{"compound": "MnFe4Co5", "space_group": "P4/m", "method": "r²SCAN", "magnetic moment per formula unit [μB]": 23.85}
{"compound": "B1 barium oxide", "method": "GGA-PBEsol", "total spin moment [μB per formula unit]": 0.00}